First-principles data

r²SCAN predicts that Zn₃Ir₂Ti₄ (space group C2/m) has a mean Bader effective charge QB of Ti of 1.39 e, a mean Bader effective charge QB of Ir of -2.29 e and a mean Bader effective charge QB of Zn of -0.33 e.
r²SCAN gives Zr3Cu2Zn (space group P4/mmm) a magnetic moment of 0.23 μ_B/atom.